DFT results

Q: What does r2SCAN give for Cd3Ti deposited on amorphous ZrO2 (remark: a learned potential made the glass)?
A: The vacuum work function of the electrode cleaved from the insulator is 3.59 eV and the unrelaxed W_sep is 1.50 J/m².